Computed values

[PBEsol+DMFT] ZrCr2Al4 (space group I4/mmm): electronic heat capacity coefficient γ = 19.026 mJ/(mol K²)
[PBEsol+DMFT] NbSnPt2S8 (space group P2/m): electronic heat capacity coefficient γ = 10.14 mJ/(mol K²)
[PBEsol+DMFT] VSiO2 (space group R-3m): electronic heat capacity coefficient γ = 11.192 mJ/(mol K²)
[PBEsol+DMFT] Pd8Si2S (space group C2/m), (110) surface plane, 7.6-Å-thick slab: electronic heat capacity coefficient γ = 10.52 mJ/(mol K²)
[PBEsol+DMFT] ScPtPdIn (space group F-43m): electronic heat capacity coefficient γ = 4.456 mJ/(mol K²)
[PBEsol+DMFT] CrCo7 (space group P4/mmm): electronic heat capacity coefficient γ = 76.216 mJ/(mol K²)
[PBEsol+DMFT] Ti3InS6 (space group R-3): electronic heat capacity coefficient γ = 11.18 mJ/(mol K²)
[PBEsol+DMFT] Cs3RhO4 (space group I4/mmm): electronic heat capacity coefficient γ = 9.160 mJ/(mol K²)
[PBEsol+DMFT] TiTaSi (space group P4/nmm): electronic heat capacity coefficient γ = 4.491 mJ/(mol K²)
[PBEsol+DMFT] Pb3Nb2TiO9 (space group P-3m1): electronic heat capacity coefficient γ = 16.23 mJ/(mol K²)
[PBEsol+DMFT] Zr4RuSi4 (space group C2/m), sheared by +3.6% between the [010] and [001] axes: electronic heat capacity coefficient γ = 10.287 mJ/(mol K²)
[PBEsol+DMFT] Zr2WTi3 (space group R-3m): electronic heat capacity coefficient γ = 24.888 mJ/(mol K²)
[PBEsol+DMFT] Ti2CO (space group R3m): electronic heat capacity coefficient γ = 2.524 mJ/(mol K²)
[PBEsol+DMFT] LuCo2Ga2 (space group I4/mmm): electronic heat capacity coefficient γ = 7.125 mJ/(mol K²)
[PBEsol+DMFT] NiO2F (space group C222_1): electronic heat capacity coefficient γ = 30.576 mJ/(mol K²)
[PBEsol+DMFT] corundum-type Ti2O3 (space group R-3c): electronic heat capacity coefficient γ = 7.250 mJ/(mol K²)